{"compound": "Y2RuAuC", "space_group": "P4/mmm", "method": "r2SCAN", "electric field gradient (EFG) V_zz at carbon nuclei [×10²¹ V/m²]": -3.67, "asymmetry parameter η of the C EFG tensor": 0.00}